DFT results

Co3Mo (P63/mmc, no. 194), at the lattice parameters of MoRh3 by DFT-r2SCAN (remark: doubtful) -> mean distance to the nearest neighbour 2.668 Å, mean distance from the Co site to its 12 nearest neighbours 2.701 Å
ZnNaCl3 (R-3, no. 148), at the lattice parameters of NaMnCl3 by DFT-HSE06 -> mean distance to the nearest neighbour 2.538 Å, mean distance from the Zn site to its 6 nearest neighbours 2.514 Å
BaAgBi (P-6m2), (11-20) surface, 9.7 Å film by DFT-r2SCAN -> mean distance to the nearest neighbour 2.998 Å, distance between the film's outermost nuclei 7.551 Å, shortest distance between two atoms 2.740 Å
Au3Rb2KCs3Br3 (Cm, no. 8), at the lattice parameters of Cs3KRb2Au3Cl3 by DFT-r2SCAN -> mean distance to the nearest neighbour 3.366 Å, mean distance from the Br site to its 6 nearest neighbours 3.453 Å
BaPd2S4 (P21/m), +1.6% biaxial strain in the (001) plane, other dimensions held by DFT-r2SCAN -> mean distance to the nearest neighbour 2.397 Å, shortest distance from Pd to its first shell of neighbours 2.344 Å, longest distance from Pd to its first shell of neighbours 2.359 Å
RhSr2BaO5 (100) (Immm, no. 71), 5.7 Å thick by DFT-r2SCAN -> mean distance to the nearest neighbour 2.209 Å, distance between the film's outermost nuclei 4.241 Å, shortest distance between two atoms 1.977 Å
GaY5N6 (P2/m, no. 10), at the lattice parameters of Sc5GaN6 by DFT-HSE06 -> mean distance to the nearest neighbour 2.196 Å, mean distance from the Y site to its 6 nearest neighbours 2.242 Å
B2 ScIr (Pm-3m), (110) surface, 9.0 Å film by DFT-r2SCAN -> mean distance to the nearest neighbour 2.727 Å, distance between the film's outermost nuclei 6.937 Å, shortest distance between two atoms 2.669 Å
Nb4InC2Bi (11-20) (P-6m2, no. 187), 6.5 Å thick by DFT-r2SCAN -> mean distance to the nearest neighbour 2.325 Å, distance between the film's outermost nuclei 6.023 Å, shortest distance between two atoms 2.074 Å
ScGa (Cmcm), (100) surface, 7.9 Å film by DFT-r2SCAN -> mean distance to the nearest neighbour 2.622 Å, distance between the film's outermost nuclei 5.685 Å, shortest distance between two atoms 2.499 Å
AuNbHf (100) (P4/nmm, no. 129), 5.1 Å thick by DFT-r2SCAN -> mean distance to the nearest neighbour 2.775 Å, distance between the film's outermost nuclei 3.451 Å, shortest distance between two atoms 2.736 Å
LiGeBiTe3 (11-20) (P3m1, no. 156), 6.4 Å thick by DFT-HSE06 -> mean distance to the nearest neighbour 2.744 Å, distance between the film's outermost nuclei 4.369 Å, shortest distance between two atoms 2.532 Å